Simulation summary

crystal, space group, system, method, remark, result, experiment
LiCuAl2Se4, I-4, -, r²SCAN+D4, -, "mean high-frequency relative permittivity 5.697; n_avg (long-wavelength limit, mean over directions) 2.387; optical anisotropy Δn (ne − no) -0.015", -
Ga5InN6, P3m1, -, GAM, doubtful, "mean high-frequency relative permittivity 6.204; n_avg (long-wavelength limit, mean over directions) 2.491", -
CsAlBiH, P3m1, -, r²SCAN, doubtful, "mean high-frequency relative permittivity 8.216; n_avg (long-wavelength limit, mean over directions) 2.866", -
ZnSiPSb, Cc, -1.5% biaxial strain in the (001) plane, r²SCAN+D3(BJ)-ATM, doubtful, "mean high-frequency relative permittivity 12.25; n_avg (long-wavelength limit, mean over directions) 3.500", -
CaZnSbH, P3m1, -, r²SCAN, -, "mean high-frequency relative permittivity 10.49; n_avg (long-wavelength limit, mean over directions) 3.239", -
Mg2TaN3, Cmc21, -, r²SCAN, -, "mean high-frequency relative permittivity 4.888; n_avg (long-wavelength limit, mean over directions) 2.211", -
ZnTe, P63mc, -, GGA-PBEsol, doubtful, "mean high-frequency relative permittivity 8.960; n_avg (long-wavelength limit, mean over directions) 2.993", "ZnTe (F-43m): refractive index 3.1 (single crystal, at 590 nm); ZnTe (cubic, F-43m): electronic permittivity 7.3 (300 K)"
SrClBr, P21/m, -, GGA-PBEsol, -, "mean high-frequency relative permittivity 3.059; n_avg (long-wavelength limit, mean over directions) 1.749", -
Cs4Ag2PAs, Amm2, -, GGA-PBEsol, doubtful, "mean high-frequency relative permittivity 7.295; n_avg (long-wavelength limit, mean over directions) 2.701", -
Pb2HgO2Cl2, C2/m, -, r²SCAN, -, "mean high-frequency relative permittivity 4.776; n_avg (long-wavelength limit, mean over directions) 2.185", -
YSeF, P4/nmm, -, GGA-PBEsol, doubtful, "mean high-frequency relative permittivity 7.249; n_avg (long-wavelength limit, mean over directions) 2.692", -
InTaO4, F-43m, -, LDA, -, "mean high-frequency relative permittivity 2.300; n_avg (long-wavelength limit, mean over directions) 1.517; optical anisotropy Δn (ne − no) 0.000", -
Zn2Cd3In2S8, F222, -, r²SCAN+D3(BJ)-ATM, -, "mean high-frequency relative permittivity 5.492; n_avg (long-wavelength limit, mean over directions) 2.344", -
BaSrMgMoO6, F-43m, -, GGA-PBEsol, -, "mean high-frequency relative permittivity 4.929; n_avg (long-wavelength limit, mean over directions) 2.220; optical anisotropy Δn (ne − no) 0.000", -
Cs2Na2CdP2, R-3m, -, GGA-PBEsol, doubtful, "mean high-frequency relative permittivity 5.626; Tr(κL)/3 at 300 K 0.496 W/mK; lattice contribution to the thermal conductivity normal to the c axis at 300 K 0.514 W/mK; lattice thermal conductivity parallel to c (300 K) 0.460 W/mK; average κL at 300 K (isotopically pure) 0.497 W/mK; n_avg (long-wavelength limit, mean over directions) 2.372", -
SrLa2Se2F4, I4/mmm, -, GGA-PBEsol, doubtful, "mean high-frequency relative permittivity 5.136; n_avg (long-wavelength limit, mean over directions) 2.266", -
MgCd2ZnTe4, P-42m, -, GGA-PBEsol, doubtful, "mean high-frequency relative permittivity 7.952; Tr(κL)/3 at 300 K 5.168 W/mK; lattice contribution to the thermal conductivity normal to the c axis at 300 K 5.303 W/mK; lattice thermal conductivity parallel to c (300 K) 4.898 W/mK; average κL at 300 K (isotopically pure) 5.265 W/mK; n_avg (long-wavelength limit, mean over directions) 2.820", -
In2Al2GaP4As, Imm2, -, GGA-PBEsol, doubtful, "mean high-frequency relative permittivity 10.31; n_avg (long-wavelength limit, mean over directions) 3.211", -
ordered Ga0.2Al0.8Sb, I-4m2, -, GGA-PBEsol, doubtful, "mean high-frequency relative permittivity 12.93; n_avg (long-wavelength limit, mean over directions) 3.596", -
ZnMg3SeTe3, Pmm2, -, GGA-PBEsol, -, "mean high-frequency relative permittivity 6.182; n_avg (long-wavelength limit, mean over directions) 2.486", -